| formula | symmetry | method | result |
|---|---|---|---|
| Nb-Pb compound NbPb2 | Fddd | SevenNet-l3i5 (machine-learned potential) | volume of the conventional unit cell (Z = 16) 1201 Å³ |
| yttrium titanium ruthenium oxide (YTiRuO6) | C2/m | HSE06 hybrid DFT | volume of the conventional unit cell 434.5 Å³; number of atoms in the cell 36; volume per atom 12.07 Å³ |
| SnZnSeTe | R3m | DFT-LDA | volume of the unit cell (hexagonal axes, Z = 3) 290.4 Å³ |
| Ce2Ru2Al | Cmce | DFT (PBEsol) | conventional cell volume (Z = 4) 392.0 Å³; volume per atom 19.60 Å³ |